{"formula": "Ca4PbPo5", "sg": "I4/mmm, No. 139", "xc": "r2SCAN+rVV10 shifted to the HSE06 gap", "theoretical absorption threshold measured from the band-gap energy [eV]": 0.01, "energy at which direct absorption first reaches 10 per micrometre [eV]": 1.76, "direct absorption coefficient at 589 nm [per μm]": 47, "ideal solar cell efficiency for a 0.5 μm thick absorber with direct absorption only [%]": 32.0}
{"formula": "Cs3PmDy2Te6", "sg": "C2/m, No. 12", "xc": "r2SCAN+rVV10 shifted to the HSE06 gap", "remark": "4f levels left out", "theoretical absorption threshold measured from the band-gap energy [eV]": 0.86, "energy at which direct absorption first reaches 10 per micrometre [eV]": 2.83, "direct absorption coefficient at 589 nm [per μm]": 0.00, "ideal solar cell efficiency for a 0.5 μm thick absorber with direct absorption only [%]": 5.4}